Calculated properties

r2SCAN run on TmYPd (Pnma), (201) surface finished: workfunction = 2.87 eV
r2SCAN run on (100)-oriented Sc2CrC3 surface (Pbam), Sc (out of ScC) termination above Cr, C, C (out of ScC), C, 2 Sc, C and ScC finished: workfunction = 3.73 eV
r2SCAN run on Ti3NiIr2GaAl2 (Amm2), (010) surface, ending in Al over Ir finished: workfunction = 4.59 eV
r2SCAN run on Gd3CoNi (C2/m), (001) surface, ending in Gd over Gd and Co finished: workfunction = 3.19 eV
HSE06 run on Ir4Rh4Ni, (110) film, about 11 Å thick (on the ordered crystal's own axes), with Pd for the outermost Ir finished: workfunction = 5.06 eV
PBEsol run on (131)-oriented BaAg4Cd surface (Cmmm) finished: workfunction = 3.36 eV
r2SCAN run on (10-11)-oriented Zr2TaC surface (R-3m) finished: workfunction = 3.49 eV
r2SCAN run on (100)-oriented TiMnIrGe surface (F-43m), half a plane of MnIr termination above TiGe finished: workfunction = 3.80 eV
r2SCAN run on (001)-oriented Cr3GeC surface (Cmcm), Cr termination above C finished: workfunction = 4.44 eV
r2SCAN run on (100)-oriented ZrNiGe surface (Pnma), no spin finished: workfunction = 3.71 eV
r2SCAN run on (0001)-oriented Ti6Si2B surface (P-62m), Ti3Si2 termination above Ti3B finished: workfunction = 3.98 eV
r2SCAN run on (10-12)-oriented TbCdSn surface (P63/mmc) finished: workfunction = 4.02 eV